DFT results

formula & space group & method & result \\
\hline
rock-salt MgSe & - & PBEsol & unit cell volume 161.7 Å³; number of formula units Z 4 \\
URb₂CsF₈ & I4̄m2, tetragonal & r2SCAN+U & unit cell volume 486.2 Å³; number of atoms in the cell 24 \\
HgZn$_8$Fe$_3$(PO$_4$)$_8$ & P-1, #2 & r2SCAN+U & cell volume (52 atoms) 644.8 Å³ \\
TiC2O6 & C222 & SevenNet-0 (machine-learned potential) & cell volume (18 atoms) 210.0 Å³ \\